DFT results

DFT (r2SCAN) predicts that ScTi4Fe5 (P4/mmm) has a Vzz(Sc) of -1.64 ×10²¹ V/m², an electric field gradient asymmetry η at the scandium nucleus of 0.00, a magnitude of CQ(Sc) of 8.72 MHz and a highest-frequency Sc NQR line of 1.87 MHz.

vdW-DF3-opt2 gives the neutral P vacancy (VP) (next to 3 Ga and 1 In) in In2GaPAs2 (Pm) (24-atom cell, from the pure elements) (remark: doubtful: it includes the strain energy of another functional's geometry) a formation energy of 2.17 eV.

DFT (r2SCAN) predicts that KBaGdMo3O12 (C2) has a cell volume per atom of 15.2 Å^3/atom.

DFT (r2SCAN) predicts that RbTbMo2O8 (P-3m1) has a first-neighbor distance r(Mo–O) of 1.72 angstrom, a first-neighbor distance r(Tb–O) of 2.26 angstrom and a first-neighbor distance r(Rb–O) of 3.03 angstrom.

r2SCAN with HSE06 band edges predicts that O on the N site (ON) in ordered In0.5Al0.5N (Pmc2_1) (site 2b at 0.5 0.37 0.15) has a transition level ε(0/+1) measured from the VBM of 2.48 eV and a donor ionization energy (0/+1) of 0.03 eV.

DFT (r2SCAN) gives Ba3In4Al2 (C2/m) a Vzz(Al) of 1.26 ×10²¹ V/m², an electric field gradient asymmetry η at the aluminum nucleus of 0.17, a magnitude of CQ(Al) of 4.46 MHz and a highest-frequency Al NQR line of 1.33 MHz.

DFT (r2SCAN) gives LaScTaIr2 (I-4m2) a 5d-projected local density of states at the Fermi level per eV per lanthanum atom of 0.93, a 4f-projected local density of states at the Fermi level per eV per lanthanum atom of 0.067, a 3d-projected local density of states at the Fermi level per eV per scandium atom of 0.50, a 5d-projected local density of states at the Fermi level per eV per tantalum atom of 1.02 and a 5d-projected local density of states at the Fermi level per eV per iridium atom of 0.23.

DFT (r2SCAN) gives a dilute Sr impurity in MnP-type palladium monosilicide (remark: it replaces Si; with a chemical potential of 0.0 eV for the replaced atom) a solution energy referenced to the solute's elemental chemical potential of 1.15 eV.

DFT (r2SCAN) gives Mo4InGaC2 (P-6m2) a cell volume per atom of 13.9 Å^3/atom.

PET-OMat-S (machine-learned potential) predicts that TiTaNbAl5 (P4/mmm) has a lowest q = 0 optical phonon frequency ν_opt (minus sign if imaginary) of 122.0 cm⁻¹.

r2SCAN + SOC predicts that conduction electrons in calcium peroxide (CaO2) (C2/c) has a (PF/τ)_max (300 K) of 100 ×10¹⁰ W/(m K² s), a (PF/τ)_max (600 K) of 150 ×10¹⁰ W/(m K² s) and a (PF/τ)_max (900 K) of 180 ×10¹⁰ W/(m K² s).

DFT (r2SCAN) gives Sc2Mg2Ag2CdTl (P-4m2) a width of the photon-energy range with hyperbolic dispersion of 0.00 eV and an average interband ε₂ between 800 and 2500 nm of 33.

r2SCAN+rVV10 with HSE06 band edges predicts that the Rb2S(111)/BeS(110) heterojunction has a valence band offset of Rb2S with respect to BeS of 1.71 eV and a conduction band offset of Rb2S with respect to BeS of 0.591 eV.

DFT (r2SCAN) predicts that Zr3Pt12Al (P4/mmm) has a Vzz(Al) of -0.10 ×10²¹ V/m², an electric field gradient asymmetry η at the aluminum nucleus of 0.00, a magnitude of CQ(Al) of 0.371 MHz and a highest-frequency Al NQR line of 0.111 MHz.

r2SCAN+rVV10 gives NiOF3 (C2/m) (-1.6% uniaxial strain along [010]) a cell volume per atom of 12.0 Å^3/atom.

r2SCAN+U predicts that RbFeTi3O8 (Cm) has a largest atom-resolved magnetic moment of 3.97 μ_B, a saturation magnetization of 0.00 T and an energetic preference for ferromagnetism over the lowest-lying alternative ordering of -3 meV per magnetic atom.

DFT (r2SCAN) gives the (11-1) surface of PdAu2F8 (P2_1/c) (terminated by half a plane of F over F (out of AuF), Au (out of AuF), half a plane of F and F, from the bulk band edges) a surface ionization potential of 8.71 eV.

DFT (r2SCAN) predicts that SrCa2LaIr (P4/mmm) has a total DOS at the Fermi energy calculated with SOC of 0.73 per eV per atom.

r2SCAN+rVV10 predicts that the TiO2-terminated cubic perovskite-type BaTiO3(001)–Co(0001) interface has a film–substrate separation of 1.91 angstrom.

hybrid DFT (HSE06) gives TlPmGeS4 (P2_1/m) (remark: 4f levels left out) a calculated smallest direct gap of 2.98 eV, a calculated band gap including spin-orbit coupling of 2.82 eV and a calculated smallest same-k valence-to-conduction gap with SOC of 2.92 eV.

DFT (r2SCAN) predicts that Ag4Au2Sn (C2/m) has a ρ × λ (worst axis) of 22.5 ×10⁻¹⁶ Ω m².

hybrid DFT (HSE06) predicts that C9H10N2S2 (P-1) has a calculated smallest direct gap of 3.07 eV and a calculated band gap including spin-orbit coupling of 3.07 eV.

r2SCAN+rVV10 predicts that Ca2RuGa (R3m) has an unscreened Drude plasma energy of 3.66 eV, a lowest of the three principal unscreened plasma energies of 2.99 eV, an energy of the lowest plasmon mode of 7.43 eV, a plasmonic quality factor −ε1/ε2 at 633 nm of 0.40, an absorptance averaged over the solar spectrum in the opaque limit of 42 % and a luminous transmittance of a 10 nm thick film of 31 %.

r2SCAN+rVV10, at 300 K with vibrations predicts that AlSiTe3 (P-31m) has a vibrationally corrected r²SCAN volume at 300 K of 29.47 Å^3/atom.